| formula | space group | case | method | remark | result | measured |
|---|---|---|---|---|---|---|
| hexagonal BaVS₃ | #194 | - | r2SCAN | - | resistivity times mean free path along worst axis 135 ×10⁻¹⁶ Ω m²; spin polarisation of current 95 % | - |
| C₁₆H₁₈Cs₂N₄O₁₂V₂ | #2 | - | r²SCAN+rVV10 | - | field gradient Vzz (Cs) -9.69 ×10²¹ V/m²; field gradient's asymmetry (Cs) 0.54; quadrupole coupling size (Cs) 0.803 MHz; highest NQR line (Cs) 0.167 MHz; field gradient Vzz (V) -5.90 ×10²¹ V/m²; field gradient's asymmetry (V) 0.56 | - |
| YMg₇Zn₅ | #44 | - | r2SCAN | - | absorption of a small sphere in water (400 to 700 nm) 8.9 μm²/μm³; absorption of a small sphere in water (700 to 1350 nm) 2.8 μm²/μm³ | - |
| Sr₄RhNbO₈ | #65 | conduction electrons | r²SCAN with spin–orbit coupling | - | Seebeck coefficient at 600 K (doping 1e+18 per cm³) -560 μV/K; Seebeck coefficient at 600 K (doping 1e+19 per cm³) -362 μV/K; Seebeck coefficient at 600 K (doping 1e+20 per cm³) -166 μV/K; Seebeck coefficient at 600 K (doping 1e+21 per cm³) -32 μV/K | - |
| K₂PtAs₂ | #63 | - | r²SCAN+rVV10 | without LO-TO splitting | top optical phonon 290 cm⁻¹ | - |
| Ag2Au8Ge | P4/mmm | - | r2SCAN | - | states at Fermi level with spin-orbit coupling 0.30 per eV per atom | - |
| GaAlO₃ | #155 | - | r2SCAN | - | Frohlich binding (hole) 394 meV; Frohlich binding (electron) 131 meV | - |
| ordered BeTe₀.₆Se₀.₄ | #119 | neutral V_Te, 2c position, (x, y, z) = (0, 0.5, 0.25), tellurium-rich environment | r2SCAN | - | unrelaxed formation energy 4.70 eV; change of net moment 0.0 μB | - |
| Mg₂Co₃As | #166 | - | r2SCAN | - | nearest neighbours (Co–As) 2.38 Å; nearest neighbours (Mg–Co) 2.78 Å | - |
| Tb₂Ag₂Zn₁₅ | #166 | - | r2SCAN | - | volume 15.8 Å³ per atom | - |
| PaGeSe | #139 | - | r2SCAN | - | sizes of spin moments (with spin-orbit coupling, Pa) 0.14 μB | - |
| Mg/InGaP₂ (110) Schottky contact | - | - | r²SCAN with HSE06 band edges | this method failed a lab check: a barrier's change between two contacts on one III–V crystal; this method failed a lab check: a barrier's change between two nitrides or other such compounds on Si or Ge | electron barrier 0.59 eV; hole barrier 1.14 eV | - |
| C₈H₉N₃O | #2 | - | r²SCAN with spin–orbit coupling | - | valence spin splitting 0.00 meV; valence spin splitting coefficient α 0.00 eV Å; conduction spin splitting 0.00 meV; conduction spin splitting coefficient α 0.00 eV Å | - |
| rhombohedral Sb₂Te₃ (0001)/trigonal ZrSe₂ (0001) | - | - | r²SCAN+rVV10 with HSE06 band edges | - | valence offset (film less substrate) 0.767 eV; conduction offset (film less substrate) 0.133 eV | - |
| AlB₂N₃ | #12 | - | revTPSS | doubtful | hole mass (harmonic mean over directions) 1.012 m_e | - |
| Rb₃PbMn₂Br₉ | #164 | - | r²SCAN+U+rVV10 | - | energy above hull 45 meV/atom; density 4.29 g/cm³; formation energy with spin-orbit coupling -1.476 eV/atom | - |
| vacancy-ordered double perovskite Cs₂HfCl₆ | - | - | PBEsol | - | lowest optical phonon at the zone centre (negative if imaginary) 45.34 cm⁻¹ | - |
| C₁₄H₈ClCuN₅O₄ | #9 | - | r²SCAN+rVV10 | - | field gradient Vzz (Cu) -9.13 ×10²¹ V/m²; field gradient's asymmetry (Cu) 0.05; quadrupole coupling size (Cu) 48.6 MHz; highest NQR line (Cu) 24.3 MHz; field gradient Vzz (Cl) -0.44 ×10²¹ V/m²; field gradient's asymmetry (Cl) 0.98 | - |
| Ta₂WGe₂ | #127 | - | HSE06 | - | lowest optical phonon at the zone centre (negative if imaginary) 68.00 cm⁻¹ | - |
| CaNiH3 | Pm-3m | - | r2SCAN | - | net moment 0.00 μB per atom | - |
| YRh₄Zn₃ | #123 | - | r2SCAN | - | interband ε2 (0.5 eV) 57; interband ε2 (0.75 eV) 37; interband ε2 (1 eV) 28; interband ε2 (1.25 eV) 18; interband ε2 (1.5 eV) 15; interband ε2 (2 eV) 20 | - |
| TaS₃ | #12 | - | G0W0@r²SCAN | - | lifetime of electrons at 2 eV by G0W0 4.8 fs; inelastic mean free path of electrons at 2 eV by G0W0 0.8 nm; inelastic mean free path of electrons at 5 eV by G0W0 0.6 nm; lifetime of holes at 2 eV by G0W0 9.6 fs; inelastic mean free path of holes at 2 eV by G0W0 2.0 nm | - |
| PbCdSnSe3 | P3m1 | - | PET-OMAD-S (machine-learned potential) | - | energy of formation -0.48 eV per atom | - |
| hilgardite-type Eu₂B₅O₉Br | - | - | r2SCAN | - | energy above hull 0.0 meV/atom; cohesive energy 6.45 eV/atom; density 4.55 g/cm³ | density 4.53 g/cm³ (single crystal, measured density) |
| ordered Mg₀.₅Zn₀.₅Te | #122 | V_Te | r²SCAN+rVV10 with HSE06 band edges | further charges may be stable | transition level above valence band (+2/0) 1.30 eV; transition level below conduction band (+2/0) 1.49 eV; transition level above valence band (0/-1) 2.01 eV; transition level below conduction band (0/-1) 0.78 eV; transition level above valence band (-1/-2) 2.08 eV; transition level below conduction band (-1/-2) 0.71 eV | - |
| zinc-blende CdSe | - | +1.5% uniaxial strain parallel to [110] | LDA | - | lowest optical phonon at the zone centre (negative if imaginary) 174.2 cm⁻¹ | - |
| SrCa₂Au₃ | #123 | - | r2SCAN | - | bulk modulus 51 GPa | - |
| KFeNpN₃ | #2 | - | r2SCAN | - | distance to the next valence band of its spin 0.00 eV | - |
| NiPt₃Si₄ | #11 | dilute B_Si | r2SCAN | - | heat of solution at saturation 0.84 eV; change of volume -5.6 Å³ per solute atom | - |
| ordered Mg₀.₂₅Hg₀.₇₅S₀.₅Se₀.₅ | #42 | - | PBEsol | - | bulk modulus 54 GPa | - |
| La₂Ru₃Ge₅ | #72 | - | r2SCAN | - | density 8.40 g/cm³; energy above competing phases 14 meV/atom; cohesive energy 5.30 eV/atom; states at Fermi level 0.18 per eV per atom | - |
| FePb/Al₂O₃ | - | - | r²SCAN with HSE06 band edges | a learned potential made the glass; doubtful | hole barrier 4.136 eV | - |